DFT results

Cd8Se3STe4 (Pm) | MACE-MPA-0 (machine-learned potential) | cell volume V: 527.0 Å³ | number of atoms in the cell: 16
Si31O64As (No. 5) | r²SCAN | cell volume V (Z = 2): 2757 Å³ | volume per atom: 14.36 Å³
SrO2 (Cmcm) | DFT-LDA | cell volume V (Z = 4): 196.9 Å³
GaIn2RuMg2 (No. 12) | GGA-PBEsol | cell volume V (12 atoms): 230.8 Å³
Na3SbS4 (I-43m) | MACE-MPA-0 (machine-learned potential) | cell volume V (16 atoms): 384.7 Å³ | volume per atom: 24.05 Å³
NaBC2O6 (No. 122) | HSE | cell volume V: 482.0 Å³ | number of atoms in the cell: 40
CdMg2Cl6 (No. 162) | SevenNet-0+D3(BJ) (machine-learned potential) | cell volume V (9 atoms): 212.7 Å³
GaAl2N3 (No. 139) | GGA-PBE | cell volume V (12 atoms): 106.5 Å³
Cu3Ni2Zn (No. 191) | AM05 | cell volume V (Z = 1): 74.63 Å³
InNa (No. 59) | PW91 | cell volume V (4 atoms): 112.2 Å³
IrNaS2 (No. 164) | GGA-PBEsol | cell volume V (Z = 1): 71.09 Å³
Ni2Co2Fe3Mn (No. 38) | MACE-MPA-0 (machine-learned potential) | cell volume V: 185.2 Å³ | number of atoms in the cell: 16
B2SbP (No. 115) | PET-OMAD-S+D3(BJ) (machine-learned potential) | cell volume V: 56.08 Å³ | number of formula units Z: 1
Fe2As3 (No. 167) | r²SCAN | cell volume V (hexagonal axes): 477.0 Å³ | number of atoms in the cell: 30
ZnCuPdSr (No. 160) | r²SCAN | cell volume V (hexagonal axes): 257.1 Å³ | number of formula units Z: 3
ScNaNCl (No. 160) | GGA-PBEsol | cell volume V (hexagonal axes, Z = 3): 189.0 Å³
B2 RuTa (No. 221) | MS2 | cell volume V: 30.99 Å³ | number of formula units Z: 1 | volume per atom: 15.49 Å³
InSI (No. 59) | r2SCAN+rVV10 | cell volume V: 184.6 Å³ | number of formula units Z: 2 | volume per atom: 30.77 Å³
alpha-Al3Dy | r²SCAN | cell volume V: 305.0 Å³ | number of formula units Z: 4
Al6GaInSb8 (No. 8) | GGA-PBEsol | cell volume V (32 atoms): 955.2 Å³
AlInAu2S2Se2 (No. 1) | r²SCAN | cell volume V: 197.2 Å³ | number of formula units Z: 1 | volume per atom: 24.65 Å³
CaCs2Cl4 (No. 139) | PBEsol+D3(BJ) | cell volume V (Z = 2): 460.8 Å³
GaIr5Sc2B2 (No. 127) | GGA-PBE | cell volume V (20 atoms): 271.4 Å³
Y5Rh2Pt2 (Cmce) | r²SCAN | cell volume V: 821.2 Å³ | number of formula units Z: 4
AlGaIn2As4 (No. 25) | MACE-MPA-0 (machine-learned potential) | cell volume V: 212.5 Å³ | number of formula units Z: 1
MoLa3As5 (No. 176) | r2SCAN+rVV10 | cell volume V (18 atoms): 416.7 Å³
ScBC (No. 63) | r²SCAN | cell volume V (12 atoms): 129.5 Å³ | volume per atom: 10.79 Å³
SnGeO2 (No. 129) | rev-vdW-DF2 | cell volume V: 128.3 Å³ | number of formula units Z: 2
Ca2GaSi3 (Pmm2) | r2SCAN+SOC | cell volume V (Z = 1): 124.7 Å³ | volume per atom: 20.78 Å³
Ru2SrO6 (No. 162) | r²SCAN | cell volume V: 122.3 Å³ | number of formula units Z: 1
AlGa3N2Sb2 (No. 8) | PET-MAD-S 1.6 (machine-learned potential) | cell volume V: 293.5 Å³ | number of formula units Z: 2
simple cubic Si | GFN1-xTB (tight binding) | cell volume V (1 atom): 17.38 Å³ | volume per atom: 17.38 Å³